Computed values

According to r2SCAN+rVV10, Ti2Al [P-62m] has a unit cell volume of 99.43 Å³ and a number of atoms in the cell of 6.